Simulation summary

Al2AsP [R3m] / PBEsol / min. optical phonon freq. at Γ (imag. as negative) 61.50 cm-1 / direction-averaged optical dielectric constant 8.873 / mean κ<sub>lat</sub> (T = 300 K) 39.42 W/(m·K) / phonon thermal conductivity perpendicular to the c-axis at 300 K 46.26 W/(m·K) / direction-averaged lattice contribution to the thermal conductivity at 300 K with every element isotopically pure 39.42 W/(m·K) / zero-frequency electronic refractive index (directional average) 2.979
BaSrLaRuO<sub>6</sub> [No. 146] / SCAN0 (remark: not the ground state) / calculated band-gap energy 3.63 eV
Ti<sub>4</sub>InAlC<sub>2</sub> [No. 187] / r2SCAN / shear modulus 115 GPa / modulus of elasticity in tension 271 GPa / Poisson ratio 0.18 / mass density 5.14 g/cc / bulk modulus under hydrostatic loading 142 GPa / universal anisotropy 0.04
C<sub>6</sub>H<sub>16</sub>Cu<sub>2</sub>N<sub>2</sub>O<sub>12</sub> [No. 2] / HSE06 / calculated band-gap energy 4.40 eV